DFT results

skutterudite iridium triantimonide was studied in LDA, where its unit cell volume (32 atoms) equals 783.7 Å³ and its volume per atom equals 24.49 Å³.

W7Ti [P4/mmm] was studied in BEEF-vdW, where its unit cell volume (8 atoms) equals 128.8 Å³.

1T-ZrTe2 [P-3m1] was studied in r2SCAN+D4, where its unit cell volume equals 94.59 Å³ and its number of formula units Z equals 1.

Within PBE, spinel sodium molybdate is found to have a unit cell volume (Z = 8) of 786.4 Å³.